{"formula": "ScBiS3", "sg": "R3c", "xc": "r²SCAN", "ordinary refractive index": 3.073, "refractive index for polarisation parallel to the c-axis": 2.975}
{"formula": "Lu2Si2O7", "sg": "P4_32_12", "measured": "Lu2Si2O7 (C2/m): refractive index = 1.74 (Ce-doped)", "xc": "r²SCAN", "ordinary refractive index": 1.818, "refractive index for polarisation parallel to the c-axis": 1.804}
{"formula": "Mg2VO7P", "sg": "Cm", "xc": "r²SCAN", "refractive index n_b (E ∥ b)": 1.770, "RI for light linearly polarised in the direction θ = 11° (from z), φ = 0° (from x)": 1.793, "RI for light linearly polarised in the direction θ = 79° (from z), φ = 180° (from x)": 1.874}
{"formula": "La2GeWO8", "sg": "I-4", "xc": "r²SCAN", "ordinary refractive index": 2.047, "refractive index for polarisation parallel to the c-axis": 2.013}
{"formula": "CaTaO2N", "sg": "Pmc21", "xc": "r²SCAN", "n_a": 2.265, "refractive index n_b (E ∥ b)": 2.435, "refractive index for polarisation parallel to the c-axis": 2.688}
{"formula": "ZnCa2Si2O7", "sg": "P-42_1m", "measured": "refractive index = 1.6718 (hardystonite, at 589 nm, in the basal plane), refractive index = 1.6624 (hardystonite, at 589 nm, along c)", "xc": "r²SCAN", "ordinary refractive index": 1.700, "refractive index for polarisation parallel to the c-axis": 1.691}
{"formula": "ZnAl2TeSe3", "sg": "P1", "xc": "r2SCAN and r2SCAN+rVV10", "RI for light linearly polarised in the direction θ = 65° (from z), φ = 41° (from x)": 2.465, "RI for light linearly polarised in the direction θ = 67° (from z), φ = −61° (from x)": 2.479, "RI for light linearly polarised in the direction θ = 35° (from z), φ = 172° (from x)": 2.488}
{"formula": "AlO3H3", "sg": "P2_12_12_1", "measured": "AlO3H3 (III): refractive index = 1.583 (at 589 nm, possibly amorphous); AlO3H3 (phase not stated): refractive index = 1.57 (powder)", "xc": "r²SCAN", "n_a": 1.630, "refractive index n_b (E ∥ b)": 1.647, "refractive index for polarisation parallel to the c-axis": 1.654}
{"formula": "CaAs2F12", "sg": "P-4m2", "xc": "r2SCAN and r2SCAN+rVV10", "ordinary refractive index": 1.392, "refractive index for polarisation parallel to the c-axis": 1.389}
{"formula": "Mg2TeS", "sg": "P3m1", "xc": "r²SCAN", "ordinary refractive index": 2.116, "refractive index for polarisation parallel to the c-axis": 2.132}
{"formula": "IrSF", "sg": "P3m1", "xc": "r2SCAN and r2SCAN+rVV10", "ordinary refractive index": 3.294, "refractive index for polarisation parallel to the c-axis": 2.036}
{"formula": "Ag2BaGeSeS3", "sg": "Cm", "xc": "r²SCAN", "RI for light linearly polarised in the direction θ = 87° (from z), φ = 180° (from x)": 2.358, "refractive index n_b (E ∥ b)": 2.584, "RI for light linearly polarised in the direction θ = 3° (from z), φ = 0° (from x)": 2.611}
{"formula": "ZnMgS2", "sg": "P3m1", "xc": "r²SCAN", "ordinary refractive index": 2.137, "refractive index for polarisation parallel to the c-axis": 2.121}
{"formula": "AlCdSbSe", "sg": "R3m", "xc": "r²SCAN", "ordinary refractive index": 2.850, "refractive index for polarisation parallel to the c-axis": 2.864}
{"formula": "Mg2TeSe", "sg": "I-42d", "xc": "r²SCAN", "ordinary refractive index": 2.161, "refractive index for polarisation parallel to the c-axis": 2.163}
{"formula": "Cd3SeS2", "sg": "Fdd2", "xc": "r2SCAN and r2SCAN+rVV10", "n_a": 2.415, "refractive index n_b (E ∥ b)": 2.412, "refractive index for polarisation parallel to the c-axis": 2.416}